First-principles data

When RbTaS3 (Cmc21) is calculated with r²SCAN+rVV10, the net magnetic moment is 0.00 μB/formula unit.

We ran r²SCAN on Tl<sub>2</sub>FeSnTe<sub>4</sub> (I-42m, tetragonal) and found that its net magnetic moment is 0.00 μB/formula unit.

We ran BEEF-vdW on MnAg<sub>4</sub>Pt<sub>4</sub> (Cm, monoclinic) (remark: another spin order may be lower) and found that its net magnetic moment is 4.50 μB/formula unit.

We ran SCAN on VZr (Pm-3m) (remark: not the ground state) and found that its net magnetic moment is 2.80 μB/formula unit.

We ran GGA-PBEsol on BaTi<sub>3</sub>O<sub>6</sub> (P4/mmm, tetragonal) (remark: another spin order may be lower) and found that its net magnetic moment is 1.73 μB/formula unit.

We ran WC on FeNi<sub>5</sub> (P-3m1, trigonal) (remark: another spin order may be lower) and found that its net magnetic moment is 5.67 μB/formula unit.

We ran DFT-LDA on YZnGa (P-6m2) and found that its net magnetic moment is 0.00 μB/formula unit.

When GdNi12B6 (R-3m) is calculated with r²SCAN, the net magnetic moment is 0.00 μB/formula unit.

When Fe<sub>6</sub>Ga<sub>2</sub>Al (P-3m1, trigonal) is calculated with r²SCAN, the net magnetic moment is 14.79 μB/formula unit.

We ran MS2 on Mg<sub>3</sub>VO<sub>4</sub> (Cmmm, orthorhombic) (remark: not the ground state) and found that its net magnetic moment is 3.00 μB/formula unit.

We ran r²SCAN+rVV10 on Ag<sub>2</sub>Co<sub>2</sub>TeO<sub>6</sub> (C2/m, monoclinic) (remark: another spin order may be lower) and found that its net magnetic moment is 6.00 μB/formula unit.

We ran r²SCAN on LaGaSiO (P4/nmm) and found that its net magnetic moment is 0.00 μB/formula unit.

When ZrNb<sub>2</sub>AsTe<sub>3</sub> (P2<sub>1</sub>/m, monoclinic) is calculated with r²SCAN+rVV10 (remark: the magnetic order is undecided), the net magnetic moment is 0.65 μB/formula unit.

When CuNiO<sub>2</sub> (C2/m, monoclinic) is calculated with TASK (remark: doubtful; other calculations of this phase find no net moment), the net magnetic moment is 1.0 μB/formula unit.

When TaSi (C2/c, monoclinic) is calculated with r²SCAN, the net magnetic moment is 0.00 μB/formula unit.

When Ag<sub>3</sub>ZrBr<sub>8</sub> (R-3m, rhombohedral) is calculated with r²SCAN+rVV10, the net magnetic moment is 1.00 μB/formula unit.

We ran HSE12 on AgCr<sub>4</sub>NiTe<sub>8</sub> (F-43m, cubic) (remark: doubtful; another spin order may be lower) and found that its net magnetic moment is 10.39 μB/formula unit.

We ran r²SCAN on V<sub>4</sub>TcAs<sub>4</sub> (I4/m, tetragonal) and found that its net magnetic moment is 0.00 μB/formula unit.

When NbReSSe<sub>3</sub> (P3m1, trigonal) is calculated with DFT-LDA, the net magnetic moment is 0.00 μB/formula unit.

When BeCO3 (P3121) is calculated with r²SCAN+rVV10, the net magnetic moment is 0.00 μB/formula unit.

We ran GGA-PBEsol on corundum-type Fe<sub>2</sub>O<sub>3</sub> (remark: the magnetic order is undecided) and found that its net magnetic moment is 0.00 μB/formula unit.

When Ca<sub>4</sub>Ta<sub>2</sub>O<sub>9</sub> (P-3c1, trigonal) is calculated with r²SCAN, the net magnetic moment is 0.00 μB/formula unit.

We ran r²SCAN on Li<sub>2</sub>GeOS<sub>2</sub> (Cmc2<sub>1</sub>, orthorhombic) and found that its net magnetic moment is 0.00 μB/formula unit.

When Ca<sub>3</sub>ZnO (Pm-3m, cubic) is calculated with GGA-PBEsol, the net magnetic moment is 0.00 μB/formula unit.